First-principles data

tetragonal intermetallic Sr$_2$PdAu$_3$Sn$_4$ (P$\bar{4}$m2) by DFT (r2SCAN) => interband ε2 (3 eV) 11, interband ε2 (5 eV) 5.7
orthorhombic intermetallic NbCuZnAl (Pmmm) by DFT (r2SCAN) => interband ε2 (3 eV) 14, interband ε2 (5 eV) 9.4
hexagonal intermetallic SrPd$_3$In$_3$ (P6$_3$/m) by DFT (r2SCAN) => interband ε2 (3 eV) 7.5, interband ε2 (5 eV) 4.4
WMoGe4 (P4/mmm) by DFT (r2SCAN) => interband ε2 (0.5 eV) 3.5, interband ε2 (0.75 eV) 3.1, interband ε2 (1 eV) 3.6, interband ε2 (1.25 eV) 6.9, interband ε2 (1.5 eV) 7.7, interband ε2 (2 eV) 32
orthorhombic intermetallic Fe$_6$NiPt (Cmmm) by DFT (r2SCAN) => interband ε2 (3 eV) 14, interband ε2 (5 eV) 6.1
CrNi3 (I4/mmm) by DFT (r2SCAN) => interband ε2 (0.5 eV) 132, interband ε2 (0.75 eV) 72, interband ε2 (1 eV) 44, interband ε2 (1.25 eV) 39, interband ε2 (1.5 eV) 34, interband ε2 (2 eV) 35
cubic intermetallic MgNbIrCu (F$\bar{4}$3m) by DFT (r2SCAN) => interband ε2 (0.5 eV) 31, interband ε2 (0.75 eV) 30, interband ε2 (1 eV) 40, interband ε2 (1.25 eV) 28, interband ε2 (1.5 eV) 20, interband ε2 (2 eV) 30
hexagonal Ti$_6$Si$_2$B (P$\bar{6}$2m) by DFT (r2SCAN) => interband ε2 (0.5 eV) 48, interband ε2 (0.75 eV) 27, interband ε2 (1 eV) 30, interband ε2 (1.25 eV) 38, interband ε2 (1.5 eV) 32, interband ε2 (2 eV) 17
tetragonal intermetallic La$_2$RhAl$_7$ (P$\bar{4}$m2) by DFT (r2SCAN) => interband ε2 (0.5 eV) 65, interband ε2 (0.75 eV) 40, interband ε2 (1 eV) 42, interband ε2 (1.25 eV) 41, interband ε2 (1.5 eV) 39, interband ε2 (2 eV) 27
Cr3FeAl2 (P4mm) by DFT (r2SCAN) => interband ε2 (0.5 eV) 37, interband ε2 (0.75 eV) 41, interband ε2 (1 eV) 27, interband ε2 (1.25 eV) 28, interband ε2 (1.5 eV) 25, interband ε2 (2 eV) 25
cubic intermetallic LaPdAu$_4$ (F$\bar{4}$3m) by DFT (r2SCAN) => interband ε2 (3 eV) 7.6, interband ε2 (5 eV) 7.4
PdPtAuSn (I-4m2) by DFT (r2SCAN) => interband ε2 (0.5 eV) 55, interband ε2 (0.75 eV) 25, interband ε2 (1 eV) 14, interband ε2 (1.25 eV) 11, interband ε2 (1.5 eV) 10, interband ε2 (2 eV) 13
rhombohedral intermetallic Sc$_4$Pt$_2$Ga (R$\bar{3}$m) by DFT (r2SCAN) => interband ε2 (3 eV) 9.2, interband ε2 (5 eV) 11
YMg14Al (Amm2) by DFT (r2SCAN) => interband ε2 (3 eV) 5.3, interband ε2 (5 eV) 1.2
orthorhombic intermetallic LaPd$_2$Cu (Pnma) by DFT (r2SCAN) => interband ε2 (3 eV) 15, interband ε2 (5 eV) 8.2
Au4AlP10 (R3m) by DFT (r2SCAN) => interband ε2 (3 eV) 14, interband ε2 (5 eV) 12